Simulation summary

| compound | symmetry | functional | result |
|---|---|---|---|
| TiCu₇ | Fm3̄m, cubic | r²SCAN | unit cell volume 390.7 Å³; number of atoms in the cell 32 |
| In₂Al₂P₃As | Cmm2, orthorhombic | PET-OMat-S+D3(BJ) (machine-learned potential) | unit cell volume 373.2 Å³; number of formula units Z 2; volume per atom 23.32 Å³ |
| Ti4Co5Al | P4/mmm | PET-OMat-S (machine-learned potential) | unit cell volume (10 atoms) 129.5 Å³; volume per atom 12.95 Å³ |
| VNi₂Ag | P4/mmm, tetragonal | HISS | unit cell volume 50.59 Å³; number of atoms in the cell 4 |
| InScAl2N4 | Pm | PBEsol | unit cell volume 99.96 Å³; number of formula units Z 1 |
| Hf₂Pd | I4/mmm, tetragonal | PBE | unit cell volume 117.7 Å³; number of formula units Z 2; volume per atom 19.62 Å³ |
| RbYAl₈ | C2/m, monoclinic | PET-OMat-S (machine-learned potential) | unit cell volume (Z = 2) 439.0 Å³ |
| TiNb5Fe4Pd2 | I4/mmm | HSE06 | unit cell volume (Z = 2) 345.1 Å³ |